First-principles data

compound; symmetry; system; method; lowest optical phonon at the zone centre (negative if imaginary) [cm⁻¹]
SbN9; R-3; at 8 GPa; rVV10; 81.25